Calculated properties

compound & space group & system & functional & surface energy [J/m²] \\
\hline
LiNi3AlO5 (10-1) surface & C2/m, No. 12 & - & r2SCAN+U & 1.17 \\
ScPd2In4 & P4/mmm & (101) surface, ending in half a plane of Sc over In & r2SCAN & 1.07 \\
YGa (110) surface & Cmcm, No. 63 & terminated by Y over Ga & r2SCAN & 1.57 \\
B2AsP (110) surface & I-42d, No. 122 & terminated by B2AsP over B2AsP & r2SCAN & 1.83 \\
B2F4 & P21/c & (101) surface & r2SCAN+rVV10 & 0.18 \\
Hf6CN2 (311) surface & P-31m, No. 162 & - & r2SCAN & 2.10 \\
SrCo(AsO4)(OH) & P212121, No. 19 & (010) slab, terminated by O over H and 2 O & r2SCAN+U & 0.68 \\
Cs2AgSbCl6 double perovskite & Fm-3m & (111) surface & r2SCAN+rVV10 & 0.27 \\